Computed values

We ran r2SCAN+rVV10 on the LiSrBi (001) surface in Pnma (Sr-terminated, with Bi beneath) and found that its outward displacement of the outermost Sr atoms relative to the slab centre is -0.21 Å.